| Formula | Space group | Case | Method | Remark | Result | measured |
|---|---|---|---|---|---|---|
| Al$_{2}$SeS$_{2}$ | I4$_{1}$md, #109 | - | DFT-r2SCAN | - | E$_{form}$ -1.17 eV atom⁻¹ | - |
| HfTi$_{2}$Ni$_{4}$Sb$_{4}$ | I$\bar{4}$2m, #121 | absolute temperature 300 K | DFT-r2SCAN | - | median heat-carrier MFP 92 nm; median group velocity v$_{g}$ of the heat carriers 2.7 km s⁻¹; median heat-carrier lifetime 28 ps | - |
| AgCd$_{2}$GaO$_{4}$ | I$\bar{4}$2m, #121 | electron transport | HSE06 + SOC | - | 600 K Seebeck coefficient when doped to 1e+18 carriers per cubic centimeter -391 μV/K; 600 K Seebeck coefficient when doped to 1e+19 carriers per cubic centimeter -202 μV/K; 600 K Seebeck coefficient when doped to 1e+20 carriers per cubic centimeter -65 μV/K | - |
| SrGa2O4 | Fd-3m | - | r2SCAN+D3(BJ)-ATM | - | direction-averaged hole mass m$_{h}$ (harmonic mean) 2.681 m_0; maximum zone-centre vibrational frequency of the computational cell 718.1 cm-1 | - |
| dimanganese nitride | P6$_{3}$/mmc, #194 | +3.6% biaxial strain in (0001), no Poisson relaxation | DFT-r2SCAN | - | lowest Γ-point phonon frequency excluding acoustic modes (imaginary reported as negative) 155.6 cm-1 | - |
| CsHoZnTe$_{3}$ | Cmcm, #63 | - | r2SCAN+rVV10, corrected for spin-orbit coupling | 4f levels left out | computed energy gap 1.47 eV | band gap = 2.12 eV (approximate value) |
| AuO | I4$_{1}$/a, #88 | - | DFT-r2SCAN | - | E$_{form}$ -0.08 eV atom⁻¹ | - |
| Ga$_{2}$TeSe$_{2}$ | I4$_{1}$md, #109 | p-type transport | HSE06 + SOC | - | maximum PF/τ at 300 K 4.6 ×10¹⁰ W/(m K² s); maximum PF/τ at 600 K 12 ×10¹⁰ W/(m K² s); maximum PF/τ at 900 K 18 ×10¹⁰ W/(m K² s) | - |